rhombohedral Hf4PdC3 (R-3m); DFT (r2SCAN) (remark: metallic, and in good metals electrons carry most of the heat); bulk modulus divided by modulus of rigidity 1.90; vl 5.21 km/s; speed of sound (transverse waves) 2.90 km/s; average elastic wave velocity vm 3.23 km/s; Debye characteristic temperature 398 K; minimum lattice contribution to the thermal conductivity 1.0 W m⁻¹ K⁻¹